DFT results

* CdZn2Se2S in Cc: PET-MAD-S 1.6 (machine-learned potential) unit cell volume (24 atoms) 563.4 Å³, volume per atom 23.48 Å³
* ScAu$_{2}$Zn$_{2}$ in I4/mmm: r2SCAN meta-GGA unit cell volume 177.5 Å³, number of atoms in the cell 10, volume per atom 17.75 Å³
* ordered GaP$_{0.25}$As$_{0.5}$Sb$_{0.25}$ in P$\bar{4}$m2: optB88-vdW unit cell volume (8 atoms) 195.1 Å³
* tungsten monophosphide in Fm$\bar{3}$m: r2SCAN meta-GGA unit cell volume 120.7 Å³, number of atoms in the cell 8
* zinc perrhenate in P$\bar{3}$m1: r2SCAN meta-GGA unit cell volume 179.2 Å³, number of atoms in the cell 11
* K$_{2}$CuSb in Cmcm: r2SCAN meta-GGA unit cell volume 519.7 Å³, number of formula units Z 4, volume per atom 32.48 Å³
* Pr12Ni5Tl in Immm: r2SCAN meta-GGA unit cell volume 1005 Å³, number of atoms in the cell 36
* LaAgZn$_{2}$ in Fm$\bar{3}$m: r2SCAN meta-GGA unit cell volume (16 atoms) 330.7 Å³
* W2MnSe4Te2 in P3m1: DFT-LDA (remark: not the ground state; doubtful) unit cell volume 192.3 Å³, number of atoms in the cell 9
* AlRe$_{3}$ in Fm$\bar{3}$m: DFT (PBEsol) unit cell volume 228.7 Å³, number of atoms in the cell 16
* Pb$_{3}$CdTe$_{4}$ in Imma: PET-OMAD-S (machine-learned potential) unit cell volume (32 atoms) 1019 Å³, volume per atom 31.85 Å³
* V$_{6}$AlZn in Amm2: DFT (PBEsol) unit cell volume (16 atoms) 211.8 Å³
* LaCr(AsO$_{4}$)$_{2}$ in P$\bar{3}$m1: r2SCAN+U unit cell volume 167.2 Å³, number of atoms in the cell 12
* chalcopyrite AISe in I$\bar{4}$2d: DFT (PBEsol) unit cell volume 436.6 Å³, number of formula units Z 4, volume per atom 27.29 Å³
* DyBi$_{2}$O$_{4}$Br in P4/mmm: r2SCAN meta-GGA unit cell volume 139.3 Å³, number of atoms in the cell 8
* LiCa$_{2}$AlSe$_{4}$ in I$\bar{4}$: PET-MAD-S 1.6 (machine-learned potential) unit cell volume (Z = 2) 459.7 Å³
* NbCo$_{2}$Ge in Fm$\bar{3}$m: DFT (PBEsol) unit cell volume (Z = 4) 202.7 Å³, volume per atom 12.67 Å³
* Ni3PtSi4Ge4 in I4/mmm: r2SCAN meta-GGA unit cell volume 716.3 Å³, number of formula units Z 4, volume per atom 14.92 Å³
* Ti$_{2}$ZrSe$_{2}$Te$_{4}$ in P3m1: r2SCAN+rVV10 unit cell volume (Z = 1) 250.2 Å³
* Cd3In in Pm-3m: PET-OMat-S (machine-learned potential) unit cell volume (Z = 1) 96.90 Å³, volume per atom 24.22 Å³
* CsBaF$_{3}$ in R3c: optB86b-vdW unit cell volume (hexagonal axes, Z = 6) 733.0 Å³
* RbAcSeTe in R3m: optB88-vdW unit cell volume (hexagonal axes, 12 atoms) 474.0 Å³
* Y$_{3}$Tl$_{3}$S$_{3}$TeSe$_{2}$ in Cm: HSE06 hybrid DFT unit cell volume (Z = 2) 688.2 Å³
* CaSb2F12 in C2: r2SCAN+rVV10 unit cell volume (30 atoms) 421.2 Å³